First-principles data

Formula, Symmetry, Method, Remark, Result
trigonal Zn₂PCl, P3m1, PBE+D3(BJ), -, cell volume V (Z = 1) 88.59 Å³
orthorhombic HgP₂, Pna2₁, MS-PBEl, -, cell volume V (Z = 4) 278.9 Å³
Al6WO12, R-3, DFT (PBEsol), -, cell volume V (hexagonal axes) 518.8 Å³; number of atoms in the cell 57
orthorhombic tin monoxide, Pmn2₁, PET-OMAD-S+D3(BJ) (machine-learned potential), doubtful: it relaxed to a cell whose proportions differ from the given one's by over 8%, cell volume V (Z = 2) 66.09 Å³; volume per atom 16.52 Å³
trigonal InCuRbF₆, P312, SevenNet-0 (machine-learned potential), -, cell volume V (Z = 1) 163.4 Å³
monoclinic Hf₄CaSr₃O₁₂, Pm, HSE06 hybrid DFT, -, cell volume V 268.6 Å³; number of formula units Z 1
MgSn3S2Se2, R-3m, SevenNet-l3i5 (machine-learned potential), -, "cell volume V (hexagonal axes, 24 atoms) 586.4 Å³"
rhombohedral Pb₂BaAs₂, R3̄m, rev-vdW-DF2, -, cell volume V (hexagonal axes) 481.6 Å³; number of formula units Z 3